Simulation summary

MoPt3Co2 (space group P-6m2, no. 187)
functional: r2SCAN
unit cell volume: 84.49 Å³
number of formula units Z: 1
volume per atom: 14.08 Å³

Ag2Tl2S3Se (space group P1)
functional: PBEsol
unit cell volume (8 atoms): 205.7 Å³
volume per atom: 25.71 Å³

LaPdGa (space group C2/m, no. 12)
functional: r2SCAN
unit cell volume (Z = 4): 265.0 Å³

LaRh (space group P21/m, no. 11)
functional: r2SCAN
unit cell volume (Z = 2): 94.45 Å³

SrSeBr (space group P21/c, no. 14)
functional: r2SCAN
unit cell volume (Z = 4): 354.0 Å³

LiBC (space group P63/mmc, no. 194)
functional: PBE
unit cell volume (6 atoms): 45.88 Å³

orthorhombic Ba2SiO4 (space group Pnma, no. 62)
functional: r2SCAN+D3(BJ)
unit cell volume (28 atoms): 441.8 Å³

HgAs2Br4 (space group P-1, no. 2)
functional: r2SCAN+D4
unit cell volume (7 atoms): 219.7 Å³
volume per atom: 31.38 Å³

La5Cu4P4O4Cl2 (space group I4/mmm, no. 139)
functional: r2SCAN
unit cell volume: 675.3 Å³
number of atoms in the cell: 38

monoclinic CoSb2 (space group P21/c)
functional: PET-OMat-S (machine-learned potential)
unit cell volume (Z = 4): 245.0 Å³

Hg3TeO6 (space group Ia-3d, no. 230)
functional: r2SCAN+rVV10
unit cell volume (Z = 16): 2443 Å³

Li2CuIn (space group Fm-3m, no. 225)
functional: PBE
unit cell volume (Z = 4): 249.8 Å³

Si3GeO8 (space group Pmmm, no. 47)
functional: PBEsol
unit cell volume (12 atoms): 100.0 Å³

Pb2BiTe4 (space group R-3m, no. 166)
functional: r2SCAN
unit cell volume (hexagonal axes): 748.4 Å³
number of formula units Z: 3
volume per atom: 35.64 Å³

LaRhH6 (space group R-3m, no. 166)
functional: PBEsol
unit cell volume (hexagonal axes): 211.0 Å³
number of atoms in the cell: 24
volume per atom: 8.791 Å³

BaRhCd (space group C2/m)
functional: r2SCAN
unit cell volume: 338.4 Å³
number of formula units Z: 4